r²SCAN+rVV10 run on tetragonal Cu2BeGeTe4 [I-42m] finished: volume of the unit cell = 405.6 Å³, number of formula units Z = 2, volume per atom = 25.35 Å³
SCAN run on CsCl-type RuGa finished: unit cell volume (Z = 1) = 26.62 Å³
DFT (r2SCAN) run on LuPt2Si2 [Cmme] finished: conventional cell volume (Z = 4) = 334.6 Å³
DFT (r2SCAN) run on tetragonal BaMgAs [I4/mmm] finished: conventional cell volume = 339.7 Å³, number of atoms in the cell = 12
MACE-MPA-0 (machine-learned potential) run on C15 Laves phase BaPd2 [Fd-3m] finished: volume of the conventional unit cell = 541.9 Å³, number of atoms in the cell = 24
DFT (LDA) run on rhombohedral SnGeC3 [R3m] finished: unit cell volume (hexagonal axes) = 359.6 Å³, number of formula units Z = 6
MACE-MPA-0 (machine-learned potential) run on tetragonal Sr5CaSn2O2 [I4/mmm] finished: cell volume = 534.0 Å³, number of formula units Z = 2
DFT (r2SCAN) run on Zn3GaN3 [C2/c] finished: cell volume V = 650.7 Å³, number of atoms in the cell = 56
DFT (r2SCAN) run on CeIrGe [Pnma] finished: cell volume (12 atoms) = 236.3 Å³
DFT (PBEsol) run on rhombohedral VZrCN [R3m] finished: cell volume (hexagonal axes, 12 atoms) = 125.6 Å³
DFT (r2SCAN) run on trigonal CoPdGa3 [P3m1] finished: unit cell volume = 73.55 Å³, number of formula units Z = 1
DFT (r2SCAN) run on monoclinic Zr3TaO3NS4 [P21] finished: unit cell volume (Z = 2) = 366.7 Å³
DFT (r2SCAN) run on Ti3Mn [Immm] finished: cell volume = 121.2 Å³, number of formula units Z = 2, volume per atom = 15.15 Å³
r²SCAN+D3(BJ) run on GaAlO3 [R3m] finished: unit cell volume (hexagonal axes, 15 atoms) = 149.3 Å³
r²SCAN+U run on GaMoO3 [C2/c] finished: unit-cell volume (Z = 8) = 520.0 Å³, volume per atom = 13.00 Å³
DFT (r2SCAN) run on B2 PtAl [Pm-3m] finished: unit cell volume = 28.81 Å³, number of atoms in the cell = 2
r²SCANh run on LiLuMo2O8 [I-4m2] finished: conventional cell volume (Z = 2) = 323.0 Å³
EAM (force field) run on monoclinic Cu4Al3 [C2/m] finished: cell volume (Z = 2) = 179.4 Å³
DFT (PBEsol) run on tetragonal Mn2AlGe [I4mm] finished: volume of the conventional unit cell = 105.4 Å³, number of formula units Z = 2, volume per atom = 13.18 Å³
GAM run on MgPd5In2 [I4/mmm] finished: unit cell volume = 278.5 Å³, number of atoms in the cell = 16
WC run on InGaSe2 [R-3m] finished: volume of the unit cell (hexagonal axes, 12 atoms) = 269.1 Å³
GFN1-xTB (tight binding) run on trigonal Nb4Se7S [P3m1] (remark: doubtful: it relaxed to a cell whose proportions differ from the given one's by over 8%) finished: unit cell volume (12 atoms) = 205.5 Å³
DFT (r2SCAN) run on monoclinic Ga5PNAs2Sb [Cm] finished: unit cell volume (Z = 2) = 411.5 Å³
r²SCANh run on Zr2SnO5 [P21/c] finished: volume of the unit cell (Z = 4) = 411.5 Å³, volume per atom = 12.86 Å³
DFT (PBE) run on rhombohedral Ti2NP [R-3m] finished: volume of the conventional unit cell (hexagonal axes) = 148.5 Å³, number of formula units Z = 3
DFT (r2SCAN) run on hexagonal GdF3 (gadolinium(III) fluoride) [P63/m] finished: unit cell volume = 113.0 Å³, number of formula units Z = 2
DFT (PBEsol) run on SnSiO4 [Cmmm] finished: conventional cell volume = 119.4 Å³, number of atoms in the cell = 12
hybrid DFT (HSE06) run on hexagonal Ba2InAlO5 [P63/mmc] finished: unit-cell volume = 586.1 Å³, number of atoms in the cell = 36, volume per atom = 16.28 Å³
hybrid DFT (HSE06) run on cubic MnCuCoAl [F-43m] finished: volume of the unit cell = 212.4 Å³, number of formula units Z = 4, volume per atom = 13.27 Å³
DFT (PBEsol) run on tetragonal HfZr2AlN4 [I-4m2] finished: unit-cell volume = 176.8 Å³, number of formula units Z = 2
DFT (PBEsol) run on SrAgSi3 [I4mm] finished: unit-cell volume = 191.9 Å³, number of formula units Z = 2, volume per atom = 19.19 Å³
r²SCAN+U run on orthorhombic manganese(II) orthovanadate finished: cell volume (Z = 4) = 618.8 Å³